| Compound | Space group | Theory | Result |
|---|---|---|---|
| Cu(O2)F | C222_1 | r2SCAN+rVV10 | elastic shear modulus 37.1 GPa; tensile modulus 95.3 GPa; transverse contraction ratio 0.29; mass per unit volume 4.66 g cm⁻³; bulk modulus 56.7 GPa; universal anisotropy index (5G_V/GR + KV/KR − 6) 5.8 |
| AgIBr | P-1 | r2SCAN+rVV10 | elastic shear modulus 5.5 GPa; tensile modulus 15.1 GPa; transverse contraction ratio 0.37; mass per unit volume 5.75 g cm⁻³; bulk modulus 12.8 GPa; universal anisotropy index (5G_V/GR + KV/KR − 6) 7.3 |
| Zr2O | P312 | r2SCAN meta-GGA | elastic shear modulus 83.5 GPa; tensile modulus 214 GPa; transverse contraction ratio 0.28; mass per unit volume 6.86 g cm⁻³; bulk modulus 164 GPa; universal anisotropy index (5G_V/GR + KV/KR − 6) 0.31 |
| NbS2BrCl | P-1 | r2SCAN+rVV10 | elastic shear modulus 15.8 GPa; tensile modulus 40.1 GPa; transverse contraction ratio 0.27; mass per unit volume 3.91 g cm⁻³; bulk modulus 23.5 GPa; universal anisotropy index (5G_V/GR + KV/KR − 6) 6.4 |
| GeSbF5 | P1 | r2SCAN+rVV10 | elastic shear modulus 9.0 GPa; tensile modulus 22.8 GPa; transverse contraction ratio 0.27; mass per unit volume 4.33 g cm⁻³; bulk modulus 16.3 GPa; universal anisotropy index (5G_V/GR + KV/KR − 6) 2.3 |
| Ni2FeNbO6 | R3 | r2SCAN+U | elastic shear modulus 77 GPa; tensile modulus 203 GPa |
| Ir3Si | I4/mcm | r2SCAN meta-GGA | elastic shear modulus 121 GPa; tensile modulus 324 GPa |
| Mg27Te16Se7S4 | F-43m | r2SCAN+rVV10 | elastic shear modulus 15 GPa; tensile modulus 40 GPa |
| La2SnO | P4/nmm | r2SCAN+rVV10 | elastic shear modulus 32 GPa; tensile modulus 85 GPa |
| ScZrAg4 | P4/mmm | r2SCAN meta-GGA | elastic shear modulus 37.0 GPa; tensile modulus 99.8 GPa; transverse contraction ratio 0.35; mass per unit volume 8.40 g cm⁻³; bulk modulus 110 GPa; universal anisotropy index (5G_V/GR + KV/KR − 6) 5.8 |
| RbCuCl3 | C2/c | r2SCAN+rVV10 | elastic shear modulus 8.8 GPa; tensile modulus 23.0 GPa; transverse contraction ratio 0.30; mass per unit volume 3.43 g cm⁻³; bulk modulus 19.2 GPa; universal anisotropy index (5G_V/GR + KV/KR − 6) 2.0 |
| PdNF | P-1 | r2SCAN+rVV10 | elastic shear modulus 16.5 GPa; tensile modulus 44.6 GPa; transverse contraction ratio 0.35; mass per unit volume 5.68 g cm⁻³; bulk modulus 34.4 GPa; universal anisotropy index (5G_V/GR + KV/KR − 6) 10 |